Calculated properties

We ran r2SCAN+rVV10 on amorphous (Al2O3)0.308(SiO2)0.462(Y2O3)0.231 (remark: a learned potential made the glass; this method failed its lab check; its conductivities tend to be low) and found that its κ_AF(300 K) is 0.893 W/m-K and its heat diffusivity at 300 K is 0.403 mm²/s.

We ran r2SCAN+rVV10 on amorphous Ge24As10Sb8Te58 (at.%) (remark: a learned potential made the glass; this method failed its lab check; its conductivities tend to be low) and found that its κ_AF(300 K) is 0.138 W/m-K and its heat diffusivity at 300 K is 0.114 mm²/s.

When amorphous Ge47Si13Sb9Te31 is calculated with r2SCAN+rVV10 (remark: a learned potential made the glass; this method failed its lab check; its conductivities tend to be low), the κ_AF(300 K) is 0.175 W/m-K and the heat diffusivity at 300 K is 0.128 mm²/s.

We ran r2SCAN+rVV10 on amorphous Ge16Sb16Se68 (at.%) (remark: a learned potential made the glass; this method failed its lab check; its conductivities tend to be low) and found that its κ_AF(300 K) is 0.136 W/m-K and its heat diffusivity at 300 K is 0.107 mm²/s.